Computed values

At the r2SCAN+rVV10 level, Cl6 Cr1 Pb1 Rb2 [#2] shows a magnetic moment of 0.00 μB per formula unit.

According to DFT-r2SCAN, B1 Re1 W1 [#70] has a magnetic moment of 0.00 μB per formula unit.

According to DFT-r2SCAN, Ba1 Cu9 Sn4 [#140] has a magnetic moment of 0.00 μB per formula unit.

According to DFT-HSE06, Co1 Pb2 [#12] (remark: doubtful: it relaxed to a cell whose proportions differ from the given one's by over 8%; another spin order may be lower) has a magnetic moment of 1.75 μB per formula unit.

At the DFT-PBE level, DyIrSb [P-62m] (remark: 4f moments left out) shows a magnetic moment of 0.00 μB per formula unit.

According to DFT-PBE, Ba2 O8 Pt3 [#166] has a magnetic moment of 0.00 μB per formula unit.

According to DFT (LDA), Hf6 P2 Ti1 Zr1 [#123] has a magnetic moment of 0.00 μB per formula unit.

According to DFT-r2SCAN, Pd2 Pt1 Ru1 [#99] has a magnetic moment of 0.00 μB per formula unit.

At the DFT-r2SCAN level, Ga5 Na3 O9 [#5] shows a magnetic moment of 0.00 μB per formula unit.

According to PBE+U, Mn1 O5 Si1 Tl2 [#129] has a magnetic moment of 0.00 μB per formula unit.

At the optB86b-vdW level, S1 Se1 Sn2 [#26] shows a magnetic moment of 0.00 μB per formula unit.

At the DFT-r2SCAN level, Al3 Be1 N5 Si1 [#1] shows a magnetic moment of 0.00 μB per formula unit.